Crystal & Symmetry & Method & Remark & Result \\
\hline
Mn6InGa3Al2 & Cm & PBEsol & - & unit-cell volume 320.9 Å³; number of atoms in the cell 24; volume per atom 13.37 Å³ \\
Sc3In2AgSe8 & R3m & HSE06 & - & volume of the unit cell (hexagonal axes, 42 atoms) 1081 Å³ \\
MoWS6 & P4mm & PET-OMAD-S (machine-learned potential) & doubtful: it relaxed to a cell whose proportions differ from the given one's by over 8% & unit cell volume 227.0 Å³; number of formula units Z 1 \\
B2 RuSc & Pm-3m & LDA & - & unit cell volume (2 atoms) 31.01 Å³ \\
TaNb5S6 & P-31m & r2SCAN & - & unit-cell volume (12 atoms) 186.5 Å³ \\
NaAg3Br3I & Cm & r2SCAN & - & volume of the unit cell (Z = 2) 522.9 Å³; volume per atom 32.68 Å³ \\
BaMg2N2 & P-3m1 & r2SCANh & - & volume of the conventional unit cell (5 atoms) 78.05 Å³ \\
COS & R3m & rVV10 & - & cell volume (hexagonal axes, 9 atoms) 178.9 Å³; volume per atom 19.88 Å³ \\